Y3In5 (Cmmm) | r2SCAN+SOC | enthalpy of formation -0.58 eV atom⁻¹
NiAsTe (Pmn21) | r2SCAN | enthalpy of formation -0.20 eV atom⁻¹
SrNiZnSi (R3m) | RPA@r2SCAN | enthalpy of formation -0.33 eV atom⁻¹
Sr2HfZrO6 (I4/m) | SevenNet-l3i5 (machine-learned potential) | enthalpy of formation -3.31 eV atom⁻¹